crystal & symmetry & method & electron drift mobility in the PV cell [cm²/(V s)] & hole drift mobility in the PV cell [cm²/(V s)] \\
\hline
Er$_{2}$OS$_{2}$ & P2$_{1}$/c & AMSET (on r2SCAN's bands) & 4.2 & 13.8 \\